DFT results

Calculations on half-Heusler MgLiSb [F$\bar{4}$3m, No. 216] with PBEsol yield a volume of the unit cell of 288.4 Å³ and a number of formula units Z of 4.
With PBEsol, we obtain for Ag7Bi3 [C2/m] a volume of the unit cell (Z = 2) of 408.5 Å³.
With HSE06, we obtain for Ta$_5$Se$_4$ [I4/m, No. 87] a volume of the unit cell of 330.4 Å³, a number of formula units Z of 2 and a volume per atom of 18.35 Å³.
Calculations on Pt$_3$Se [Cmcm, No. 63] with HSE06 yield a volume of the unit cell of 266.4 Å³ and a number of formula units Z of 4.